{"formula": "Zr6PtZn5", "sg": "Immm", "xc": "r2SCAN", "theoretical electronic band gap Eg with SOC included [eV]": 0.00}
{"formula": "VGaSn", "sg": "Pnma", "xc": "r2SCAN", "theoretical electronic band gap Eg with SOC included [eV]": 0.00}
{"formula": "CuCr2WO8", "sg": "Cmmm", "xc": "r2SCAN+U", "theoretical electronic band gap Eg with SOC included [eV]": 0.00}
{"formula": "AsIF3", "sg": "Pc", "xc": "r2SCAN+rVV10", "theoretical electronic band gap Eg with SOC included [eV]": 0.00}
{"formula": "Ba4Nb1.25Ta0.75O9", "sg": "P63/m", "case": "random alloy", "xc": "HSE06", "theoretical electronic band gap Eg with SOC included [eV]": 5.27, "theoretical Eg bowing factor [eV]": 0.23}
{"formula": "BaPt2GeSi", "sg": "P4/nmm", "xc": "r2SCAN", "theoretical electronic band gap Eg with SOC included [eV]": 0.00}
{"formula": "V5Sb4", "sg": "I4/m", "xc": "r2SCAN", "theoretical electronic band gap Eg with SOC included [eV]": 0.00}
{"formula": "Hf2CoZn", "sg": "P4/mmm", "xc": "r2SCAN", "theoretical electronic band gap Eg with SOC included [eV]": 0.00}
{"formula": "Ba2Pd12Bi7", "sg": "P-3", "xc": "r2SCAN", "theoretical electronic band gap Eg with SOC included [eV]": 0.00}
{"formula": "HfZrCuSi4", "sg": "Cmcm", "xc": "r2SCAN", "theoretical electronic band gap Eg with SOC included [eV]": 0.00}
{"formula": "YIr2Ga2", "sg": "P4/nmm", "xc": "r2SCAN", "theoretical electronic band gap Eg with SOC included [eV]": 0.00}
{"formula": "Sr6PtSb2", "sg": "P-62m", "xc": "r2SCAN+rVV10", "theoretical electronic band gap Eg with SOC included [eV]": 0.00}
{"formula": "Mg8Zn3GaSe12", "sg": "P1", "xc": "HSEsol", "theoretical electronic band gap Eg with SOC included [eV]": 1.32, "density [g/cm^3]": 3.91, "energy relative to the most stable decomposition products [meV/atom]": 74}
{"formula": "Ag5Au4Ga", "sg": "P-1", "xc": "r2SCAN", "theoretical electronic band gap Eg with SOC included [eV]": 0.00}
{"formula": "CeIrIn2", "sg": "Cmcm", "xc": "r2SCAN", "theoretical electronic band gap Eg with SOC included [eV]": 0.00}
{"formula": "InTi4Te8", "sg": "R-3m", "xc": "r2SCAN+rVV10", "theoretical electronic band gap Eg with SOC included [eV]": 0.00}